DFT results

Task: estimate the HSE result for orthorhombic Hf3ZnO (Cmcm) (lattice fixed to that of Hf3NiO).
Answer: calculated bandgap 0.00 eV

Task: estimate the HISS result for trigonal ZrTiRuN3 (P312).
Answer: calculated bandgap 0.00 eV

Task: estimate the HISS+SOC result for Zr2P2O (C2/m) (-1% biaxial strain in the (100) plane).
Answer: calculated bandgap 0.00 eV

Task: estimate the HSE result for monoclinic RbPaTiO5 (C2/c).
Answer: calculated bandgap 5.14 eV

Task: estimate the LAK result for Ru2NiSn (P4/mmm).
Answer: calculated bandgap 0.00 eV

Task: estimate the HSEsol result for tetragonal Cu7MgIn8Te16 (I-4).
Answer: calculated bandgap 0.00 eV

Task: estimate the HSE result for orthorhombic Li2NiMn2O6 (Cmce).
Answer: calculated bandgap 3.22 eV

Q: What does r2SCAN+rVV10 give for tetragonal Ba2Eu2SbAsO (I4mm)?
A: The calculated bandgap is 0.00 eV.

Task: estimate the HSE result for triclinic Cs2Ru(NO)(C2O4)Cl3 (P-1).
Answer: calculated bandgap 3.32 eV

Q: What does G0W0 from r2SCAN give for alpha-TeO2 (structure relaxed at the r²SCAN level)?
A: The calculated bandgap is 4.61 eV.
Measurements on TeO2 (P41212) find an optical gap of 3.75 eV (α).

Q: What does rVV10 give for laitakarite (Bi4Se3) (R-3m) (+2.4% uniaxial deformation along [11-20])?
A: The calculated bandgap is 0.00 eV.

Q: What does vdW-DF-C09 give for Pt3TeSe3S2 (Cm)?
A: The calculated bandgap is 0.00 eV.

Q: What does LC-ωPBE give for Li2BaCaBi2 (C2/m)?
A: The calculated bandgap is 4.52 eV.

Task: estimate the r²SCAN result for ZrAuCd (Pnma).
Answer: calculated bandgap 0.00 eV

Q: What does HSE give for trigonal SrMgOsO6 (P312)?
A: The calculated bandgap is 2.37 eV.

Q: What does SCAN+rVV10 give for hexagonal MgGeS2 (P63mc)?
A: The calculated bandgap is 1.59 eV.